* PNF2 (Cmc21): the Bethe-Salpeter equation for an X-ray absorption spectrum (on r²SCAN's bands) σ_abs at the first F K-edge XAS peak (BSE) 2.105 Mb